Computed values

Formula	Symmetry	Functional	Result
RhBa2	P6_3mc, No. 186	optB88-vdW	unit cell volume (6 atoms) 244.4 Å³
HgGd2S4	I-42d, No. 122	DFT (r2SCAN)	conventional cell volume (Z = 4) 712.0 Å³
zinc-blende AlP	F-43m, No. 216	DFT (PBE)	cell volume 166.9 Å³; number of atoms in the cell 8
FeSn	P6/mmm	MACE-MPA-0 (machine-learned potential)	unit cell volume (Z = 3) 107.2 Å³
RbMn4AsTe3	Cmcm	r2SCAN+rVV10	unit cell volume 1125 Å³; number of formula units Z 4
Al2O3	R3m, No. 160	DFT (PBEsol)	volume of the conventional unit cell (hexagonal axes, Z = 3) 136.5 Å³
BiTiSrNaO6	F-43m, No. 216	DFT (r2SCAN)	volume of the unit cell (Z = 4) 516.6 Å³
PbCa2F6	P-3m1, No. 164	SevenNet-0 (machine-learned potential)	unit cell volume 136.6 Å³; number of atoms in the cell 9; volume per atom 15.17 Å³